Simulation summary

intermetallic Hf3ZrNb2Al2 [Pm, No. 6], (210) slab by r²SCAN -> surface energy σ 1.96 J/m²
intermetallic Co2NiAl5 [I4mm, No. 107], +2.4% uniaxial strain along [100] by r²SCAN -> theoretical electronic band gap 0.00 eV
intermetallic LaNiCu2 [P-1, No. 2], (110) slab, 12.1 Å film by PBEsol -> work function Φ 3.18 eV
intermetallic NaLaGa4 [P-6m2, No. 187] by r²SCAN -> Re εr at 633 nm wavelength 5.1, imaginary part of the relative permittivity at 633 nm 40
Pb2MnI6 [P-31m] by r2SCAN+U+rVV10 -> electron density-of-states effective mass 1.1 m₀, effective density of states for electrons at T = 300 K 2.7e+19 cm^-3, E(next same-spin CB) − E(lowest CB) 0.03 eV, mh* 0.87 m₀, DOS effective mass m*_DOS (holes) 1.0 m₀, valence band effective density of states Nv at 300 K 2.6e+19 cm^-3
GeLa3Si [Pmmn, No. 59] by r²SCAN -> intraband plasma frequency 2.42 eV, root-mean-square Fermi velocity 3.05 ×10⁵ m/s, figure of merit ρ0λ 28.6 ×10⁻¹⁶ Ω m², lowest plasma frequency ωp 1.82 eV, largest principal value of ωp 2.85 eV, product of bulk resistivity and mean free path (ρ0λ) along the optimal axis 21.4 ×10⁻¹⁶ Ω m²
intermetallic YAg5Ga7 [Imm2, No. 44] by r²SCAN -> intraband plasma frequency 4.61 eV, root-mean-square Fermi velocity 7.51 ×10⁵ m/s, figure of merit ρ0λ 18.3 ×10⁻¹⁶ Ω m², lowest plasma frequency ωp 4.52 eV, largest principal value of ωp 4.67 eV, product of bulk resistivity and mean free path (ρ0λ) along the optimal axis 17.8 ×10⁻¹⁶ Ω m²
VH2 [I4/mmm] by r²SCAN -> rigidity modulus 64.5 GPa, modulus of elasticity in tension 165 GPa, Poisson ratio 0.28, density 4.44 g cm⁻³, hydrostatic bulk modulus 123 GPa, universal anisotropy index A^U 0.60 [experiment: VH2 (Fm-3m): density 4.51 g/cm³]
C0.027Ge0.973 [Fd-3m, No. 227], random mixed crystal by r²SCAN -> average Ge–Ge nearest-neighbor distance 2.45 Å, average Ge–C bond length 2.11 Å
AuMnO2 [R-3m] by SCAN -> theoretical electronic band gap 0.00 eV
As3Be2Ge2P [C2, No. 5], negative charge carriers (e⁻) by HSE06 with spin–orbit coupling -> peak τ-scaled power factor σS²/τ at 300 K under the constraint abs(S) ≥ 100 μV K⁻¹ 5.2 ×10¹⁰ W/(m K² s), peak τ-scaled power factor σS²/τ at 600 K under the constraint abs(S) ≥ 100 μV K⁻¹ 23 ×10¹⁰ W/(m K² s)
NbRu(110) [P4/mmm] on a MoSe2(0001) [P63/mmc] substrate by r2SCAN+rVV10 (remark: this method failed a lab check: work of separation) -> ideal work of separation 1.42 J/m²
crystalline ScY electrode on amorphous Al2O3 by r²SCAN (remark: a learned potential made the glass; this method failed its lab check) -> Φm,eff 3.459 eV
trigonal potassium hexafluorogermanate, As_Ge center, in the growth that favours it most by r2SCAN with HSE06 band edges (remark: further charges may be stable) -> formation energy E_f of the defect with charge +1 for a Fermi level at the top of the valence band -4.75 eV, formation energy E_f of the defect with charge 0 for a Fermi level at the top of the valence band 0.85 eV, formation energy E_f of the defect with charge -1 for a Fermi level at the top of the valence band 6.44 eV
In4GaN5 [I-4] by r²SCAN -> formation energy -0.18 eV/atom
intermetallic TiCu2Al [Fm-3m, No. 225], +3% uniaxial strain along [110] by HSE06 -> lowest optical-branch frequency at the BZ center (negative for an imaginary mode) 135.3 1/cm